r2SCAN meta-GGA run on Ru2Sb3P (Pm, No. 6) finished: convex hull distance ΔE_hull = 88 meV atom⁻¹, E_coh per atom = 4.23 eV/atom, volumetric mass density = 8.37 g/cm^3, formation energy E_f calculated with spin–orbit coupling (SOC) = -0.296 eV/atom
r2SCAN meta-GGA run on K2MoO3S (C2/m, No. 12) finished: convex hull distance ΔE_hull = 0.0 meV atom⁻¹, E_coh per atom = 4.68 eV/atom, volumetric mass density = 2.95 g/cm^3
r2SCAN+rVV10 run on La2Te3 (lanthanum sesquitelluride) (R-3c, No. 167) finished: convex hull distance ΔE_hull = 130 meV atom⁻¹, E_coh per atom = 4.95 eV/atom, volumetric mass density = 5.35 g/cm^3, formation energy E_f calculated with spin–orbit coupling (SOC) = -1.749 eV/atom; vs expt.: La2Te3 (I-43d): cohesive energy 4.76 eV per atom (heats of formation), formation enthalpy -784.9 kJ/mol; La2Te3 (Th3P4-defect structure, I-43d): density 6.6 g/cm³
r2SCAN meta-GGA run on Na2SrOsO6 (P21/c, No. 14) finished: convex hull distance ΔE_hull = 24 meV atom⁻¹, E_coh per atom = 4.68 eV/atom, volumetric mass density = 5.17 g/cm^3, formation energy E_f calculated with spin–orbit coupling (SOC) = -1.765 eV/atom
r2SCAN+rVV10 run on C18H22N8O2S2 (P-1) finished: convex hull distance ΔE_hull = 200 meV atom⁻¹, E_coh per atom = 4.74 eV/atom, volumetric mass density = 1.57 g/cm^3
r2SCAN+U run on β′-lithium nickel phosphate finished: convex hull distance ΔE_hull = 0.0 meV atom⁻¹, volumetric mass density = 3.99 g/cm^3
r2SCAN+rVV10 run on Bi4Te3Se3 (Cm, No. 8) finished: convex hull distance ΔE_hull = 1 meV atom⁻¹, E_coh per atom = 2.95 eV/atom, volumetric mass density = 7.53 g/cm^3, formation energy E_f calculated with spin–orbit coupling (SOC) = -0.278 eV/atom
r2SCAN meta-GGA run on RbBiP4O12 (C2/c) finished: convex hull distance ΔE_hull = 0.0 meV atom⁻¹, E_coh per atom = 5.07 eV/atom, volumetric mass density = 4.11 g/cm^3, formation energy E_f calculated with spin–orbit coupling (SOC) = -2.219 eV/atom